First-principles data

Within r²SCAN + spin-orbit coupling, conduction-band electrons in BaLaAgTe₂S in Cmcm is found to have a Seebeck coefficient at 300 K and a carrier concentration of 1e+18 cm⁻³ of -425 μV/K, a Seebeck coefficient at 300 K and a carrier concentration of 1e+19 cm⁻³ of -233 μV/K, a Seebeck coefficient at 300 K and a carrier concentration of 1e+20 cm⁻³ of -81 μV/K and a Seebeck coefficient at 300 K and a carrier concentration of 1e+21 cm⁻³ of -22 μV/K.

Within HSE06 + spin-orbit coupling, hole-type charge carriers in Ga(NH₃)F₃ in Aem2 (remark: The holes are so heavy that they may hop rather than move in bands, which the calculation assumes) is found to have a Seebeck coefficient at 300 K and a carrier concentration of 1e+18 cm⁻³ of 820 μV/K, a Seebeck coefficient at 300 K and a carrier concentration of 1e+19 cm⁻³ of 622 μV/K, a Seebeck coefficient at 300 K and a carrier concentration of 1e+20 cm⁻³ of 424 μV/K and a Seebeck coefficient at 300 K and a carrier concentration of 1e+21 cm⁻³ of 231 μV/K.

Hole-type charge carriers in tetragonal potassium chlorostannate in P4/mnc was studied in r²SCAN + spin-orbit coupling, where its Seebeck coefficient at 300 K and a carrier concentration of 1e+18 cm⁻³ equals 696 μV/K, its Seebeck coefficient at 300 K and a carrier concentration of 1e+19 cm⁻³ equals 499 μV/K, its Seebeck coefficient at 300 K and a carrier concentration of 1e+20 cm⁻³ equals 305 μV/K and its Seebeck coefficient at 300 K and a carrier concentration of 1e+21 cm⁻³ equals 134 μV/K.

Within HSE06 + spin-orbit coupling, hole-type charge carriers in LuTa₃O₉ in P2₁/m is found to have a Seebeck coefficient at 300 K and a carrier concentration of 1e+18 cm⁻³ of 726 μV/K, a Seebeck coefficient at 300 K and a carrier concentration of 1e+19 cm⁻³ of 528 μV/K, a Seebeck coefficient at 300 K and a carrier concentration of 1e+20 cm⁻³ of 332 μV/K and a Seebeck coefficient at 300 K and a carrier concentration of 1e+21 cm⁻³ of 153 μV/K.

Within r²SCAN + spin-orbit coupling, conduction-band electrons in YSF (yttrium sulfofluoride) in P6₃/mmc is found to have a Seebeck coefficient at 300 K and a carrier concentration of 1e+18 cm⁻³ of -565 μV/K, a Seebeck coefficient at 300 K and a carrier concentration of 1e+19 cm⁻³ of -368 μV/K, a Seebeck coefficient at 300 K and a carrier concentration of 1e+20 cm⁻³ of -180 μV/K and a Seebeck coefficient at 300 K and a carrier concentration of 1e+21 cm⁻³ of -55 μV/K.

Within r²SCAN + spin-orbit coupling, hole-type charge carriers in InSbTe₃ in R3m (remark: The undoped crystal's own electrons and holes change the coefficient by 10 μV/K or more up to 10¹⁹ per cm³ at 300 K, up to 10²⁰ at 600 K and up to 10²⁰ at 900 K, and the second set's often at heavier doping and lower temperature too. Those values, of which some even have their sign reversed, hang on the overlap, and on giving electrons and holes the same relaxation time. r2SCAN can close a real gap. HSE06 gives these bands a gap of 0.12 eV) is found to have a Seebeck coefficient at 300 K and a carrier concentration of 1e+18 cm⁻³ of -68 μV/K, a Seebeck coefficient at 300 K and a carrier concentration of 1e+19 cm⁻³ of -14 μV/K, a Seebeck coefficient at 300 K and a carrier concentration of 1e+20 cm⁻³ of 60 μV/K and a Seebeck coefficient at 300 K and a carrier concentration of 1e+21 cm⁻³ of 36 μV/K.

Hole-type charge carriers in MgHgSe₂ in Pmn2₁ was studied in r²SCAN + spin-orbit coupling (remark: The undoped crystal's own electrons and holes change the coefficient by 10 μV/K or more up to 10¹⁸ per cm³ at 900 K, and the second set's often at heavier doping and lower temperature too. Those values hang on the gap, and on giving electrons and holes the same relaxation time. r2SCAN usually makes a gap too narrow. HSE06 gives these bands a gap of 1.28 eV), where its Seebeck coefficient at 300 K and a carrier concentration of 1e+18 cm⁻³ equals 448 μV/K, its Seebeck coefficient at 300 K and a carrier concentration of 1e+19 cm⁻³ equals 257 μV/K, its Seebeck coefficient at 300 K and a carrier concentration of 1e+20 cm⁻³ equals 107 μV/K and its Seebeck coefficient at 300 K and a carrier concentration of 1e+21 cm⁻³ equals 35 μV/K.

Conduction-band electrons in La₃SnO₆ in R3̄ was studied in r²SCAN + spin-orbit coupling, where its Seebeck coefficient at 300 K and a carrier concentration of 1e+18 cm⁻³ equals -704 μV/K, its Seebeck coefficient at 300 K and a carrier concentration of 1e+19 cm⁻³ equals -506 μV/K, its Seebeck coefficient at 300 K and a carrier concentration of 1e+20 cm⁻³ equals -307 μV/K and its Seebeck coefficient at 300 K and a carrier concentration of 1e+21 cm⁻³ equals -99 μV/K.

Within HSE06 + spin-orbit coupling, conduction-band electrons in CuAsS₂ in Pnma is found to have a Seebeck coefficient at 300 K and a carrier concentration of 1e+18 cm⁻³ of -592 μV/K, a Seebeck coefficient at 300 K and a carrier concentration of 1e+19 cm⁻³ of -395 μV/K, a Seebeck coefficient at 300 K and a carrier concentration of 1e+20 cm⁻³ of -204 μV/K and a Seebeck coefficient at 300 K and a carrier concentration of 1e+21 cm⁻³ of -32 μV/K.